Simulation summary

* VPd5Au2 [Pbam]: r2SCAN net moment 1.99 μB/formula unit
* CoNi<sub>12</sub>Pt<sub>3</sub> [P4/mmm, tetragonal]: PBEsol (remark: another spin order may be lower) net moment 10.66 μB/formula unit
* Au<sub>9</sub>MnNb<sub>2</sub> [P4/mmm, tetragonal]: HSE06 (remark: another spin order may be lower) net moment 9.96 μB/formula unit
* KNaSnTe<sub>5</sub> [I4/mcm, tetragonal]: r2SCAN net moment 0.00 μB/formula unit
* ClO<sub>3</sub>ScSr<sub>2</sub> [P4/nmm, tetragonal]: r2SCAN net moment 0.00 μB/formula unit
* F<sub>12</sub>S<sub>2</sub>Si [P-3, trigonal]: r²SCAN+rVV10 net moment 0.00 μB/formula unit
* As<sub>2</sub>Co<sub>2</sub>Pr [I4/mmm, tetragonal]: r2SCAN (remark: 4f moments left out; the magnetic order is undecided) net moment 1.91 μB/formula unit
* Cu<sub>2</sub>S<sub>3</sub>Si [Cmc2<sub>1</sub>, orthorhombic]: HSE06 net moment 0.00 μB/formula unit
* AuNbSn<sub>2</sub> [P2<sub>1</sub>/m, monoclinic]: r2SCAN net moment 0.00 μB/formula unit
* minium (O<sub>4</sub>Pb<sub>3</sub>): HSE06 net moment 0.00 μB/formula unit
* AlB2-type B<sub>2</sub>Cr [P6/mmm, hexagonal]: BEEF-vdW (remark: other calculations of this phase find no net moment) net moment 1.29 μB/formula unit
* Ga<sub>2</sub>NiS<sub>4</sub> [P-3m1, trigonal]: r²SCAN+rVV10 net moment 0.00 μB/formula unit
* CsSiCl2F3 [C2]: r²SCAN+rVV10 net moment 0.00 μB/formula unit
* Nb<sub>7</sub>S<sub>12</sub> [C2/m, monoclinic]: r²SCAN+rVV10 net moment 0.00 μB/formula unit
* Ni<sub>4</sub>P<sub>5</sub>S<sub>3</sub> [R3, rhombohedral]: r2SCAN net moment 1.59 μB/formula unit
* AuCoF<sub>6</sub> [P-1, triclinic]: r2SCAN (remark: other calculations of this phase find no net moment) net moment 4.0 μB/formula unit
* TaVW2B6 [Amm2]: r2SCAN net moment 0.00 μB/formula unit
* cubic antiperovskite ClNa<sub>3</sub>O: PBE net moment 0.00 μB/formula unit
* Ho4NiGa12 [Im-3m]: r2SCAN (remark: 4f moments left out) net moment 0.00 μB/formula unit
* CsMnTe2 [I-4m2]: PBE net moment 4.0 μB/formula unit
* AgCd<sub>2</sub>F<sub>6</sub>Na [Pmc2<sub>1</sub>, orthorhombic]: r²SCAN+rVV10 net moment 0.00 μB/formula unit
* CoRu [Pm-3m, cubic]: PBE (remark: another spin order may be lower) net moment 1.69 μB/formula unit
* GeNi<sub>6</sub>Pr<sub>12</sub> [Im-3, cubic]: r2SCAN (remark: 4f moments left out) net moment 0.00 μB/formula unit
* MnCoNi6 [R-3m]: PBE (remark: another spin order may be lower) net moment 8.14 μB/formula unit
* AgCl<sub>2</sub>Cs [P4/mmm, tetragonal]: r2SCAN net moment 0.00 μB/formula unit
* K<sub>3</sub>NbO<sub>6</sub>Sr<sub>2</sub> [Fddd, orthorhombic]: r2SCAN net moment 0.00 μB/formula unit
* Ir<sub>2</sub>O<sub>12</sub>S<sub>3</sub> [Ia-3d, cubic]: HSE06 net moment 0.00 μB/formula unit
* F<sub>6</sub>O<sub>4</sub>S<sub>3</sub> [P1, triclinic]: r2SCAN net moment 0.00 μB/formula unit
* Pb2MnSnBr8 [P2/m]: r²SCAN+U+rVV10 net moment 0.00 μB/formula unit
* BiCs<sub>3</sub>Pb<sub>3</sub>Sb<sub>2</sub> [P3m1, trigonal]: r2SCAN net moment 0.00 μB/formula unit
* cubic Cl<sub>6</sub>K<sub>2</sub>Re: r2SCAN (remark: not the ground state) net moment 3.00 μB/formula unit
* Fe<sub>3</sub>Mn<sub>2</sub>Ni<sub>3</sub>Pt<sub>4</sub> [P2/m, monoclinic]: PBEsol (remark: not the ground state) net moment 17.63 μB/formula unit